Values from experiment

V3Si (A15, Pm-3n, 8 atoms per cell) by measurement -> conventional cell volume 105.4 Å³, or 13.18 Å³ per atom